Simulation summary

Task: estimate the r2SCAN+rVV10 result for VLiRb2O4 (Cc).
Answer: magnetic moment per formula unit 0.00 μB

Q: What does r2SCAN+rVV10 give for Ni2GeS4 (Fd-3m)?
A: The magnetic moment per formula unit is 0.00 μB.

Q: What does r2SCAN meta-GGA give for BaMgTaN3 (Imm2)?
A: The magnetic moment per formula unit is 0.00 μB.

Q: What does DFT (PBEsol) give for FeCoF2Cl2 (Cmmm) (remark: another spin order may be lower)?
A: The magnetic moment per formula unit is 1.52 μB.

Task: estimate the r2SCAN+rVV10 result for SrPo2O8B2 (R-3m).
Answer: magnetic moment per formula unit 0.00 μB

Q: What does r2SCAN+rVV10 give for In11Ni9RbCs (R3m) (remark: the magnetic order is undecided)?
A: The magnetic moment per formula unit is 0.92 μB.

Q: What does r2SCAN meta-GGA give for RhMn (Pm-3m) (remark: the magnetic order is undecided)?
A: The magnetic moment per formula unit is 0.00 μB.

Task: estimate the r2SCANh result for Bi6YLa17O36 (P1).
Answer: magnetic moment per formula unit 0.00 μB

Task: estimate the r2SCAN+rVV10 result for LaNaS2 (P6_3/mmc).
Answer: magnetic moment per formula unit 0.00 μB

Task: estimate the r2SCAN+rVV10 result for GaGdCl (P-3m1).
Answer: magnetic moment per formula unit 0.00 μB

Q: What does HSE06 hybrid DFT give for Ba2V3BF22 (R3)?
A: The magnetic moment per formula unit is 0.00 μB.

Task: estimate the DFT (PBE) result for Ti2VMoS8 (P3m1) (remark: another spin order may be lower).
Answer: magnetic moment per formula unit 0.84 μB

Q: What does DFT (PBEsol) give for VHfO4 (I4_1md)?
A: The magnetic moment per formula unit is 1.00 μB.

Task: estimate the r2SCAN meta-GGA result for Al2BeS4 (I-4).
Answer: magnetic moment per formula unit 0.00 μB

Task: estimate the r2SCAN meta-GGA result for TiMnCu6Sb6F42 (R-3) (remark: the magnetic order is undecided).
Answer: magnetic moment per formula unit 5.00 μB

Q: What does r2SCAN+U+rVV10 give for CuNaO2 (Cmcm)?
A: The magnetic moment per formula unit is 0.00 μB.

Task: estimate the DFT-LDA result for PtNiRh6 (Cmmm).
Answer: magnetic moment per formula unit 0.00 μB

Task: estimate the DFT (PBEsol) result for Al2Ir2RuSi (P4mm).
Answer: magnetic moment per formula unit 0.00 μB

Q: What does rev-vdW-DF2 give for PrFe4P12 (Im-3) (remark: 4f moments left out)?
A: The magnetic moment per formula unit is 0.00 μB.

Q: What does r2SCAN meta-GGA give for ZrMnGeN3 (C2)?
A: The magnetic moment per formula unit is 0.02 μB.

Q: What does r2SCAN+rVV10 give for Nb3SbSe6 (P6_322)?
A: The magnetic moment per formula unit is 0.00 μB.

Q: What does r2SCAN+rVV10 give for wurtzite HgS (P6_3mc)?
A: The magnetic moment per formula unit is 0.00 μB.

Task: estimate the r2SCAN meta-GGA result for La4PtTe3 (Cmmm).
Answer: magnetic moment per formula unit 0.00 μB

Task: estimate the r2SCAN meta-GGA result for sudburyite (PdSb).
Answer: magnetic moment per formula unit 0.00 μB

Q: What does r2SCAN+U+rVV10 give for MnK2RbBr6 (P2_1/c)?
A: The magnetic moment per formula unit is 4.0 μB.

Q: What does r2SCAN meta-GGA give for PbHgSr (P6_3mc)?
A: The magnetic moment per formula unit is 0.00 μB.

Q: What does PBE+U give for FeTl6O4 (P6_3mc) (remark: another spin order may be lower)?
A: The magnetic moment per formula unit is 4.01 μB.

Q: What does r2SCAN meta-GGA give for V2H2O (C2/m)?
A: The magnetic moment per formula unit is 0.00 μB.

Q: What does r2SCAN+U give for MnHgTe3O12 (P2) (remark: the magnetic order is undecided)?
A: The magnetic moment per formula unit is 3.00 μB.

Task: estimate the DFT (PBEsol) result for VZrN2 (Imm2) (remark: another spin order may be lower).
Answer: magnetic moment per formula unit 0.60 μB

Q: What does r2SCAN+rVV10 give for Cs2CaSe2 (Ibam)?
A: The magnetic moment per formula unit is 0.00 μB.

Task: estimate the r2SCAN+U result for WFeO4 (P-1).
Answer: magnetic moment per formula unit 0.00 μB